Simulation summary

r2SCAN+rVV10 run on Ag3AlTe3 (space group P21/c, no. 14) finished: V/N = 29 A^3/atom